DFT results

compound; space group; system; method; ZPL energy for electron capture by the 0 charge state [eV]; reorganisation energy λ for electron capture by a centre of charge 0 [eV]; ⟨ħω⟩ (e⁻ capture, initial q = 0) [meV]; classical energy barrier to non-radiative electron capture by the defect in charge state 0 [eV]; luminescence peak if a centre of charge 0 captures an electron radiatively [eV]; spectral width of the emission at T = 300 K (e⁻ capture, initial q = 0) [eV]
ordered CdSiAs0.5P1.5; C2; As vacancy defect; r2SCAN with HSE06 band edges; 1.16; 0.64; 19; 0.10; 0.52; 0.44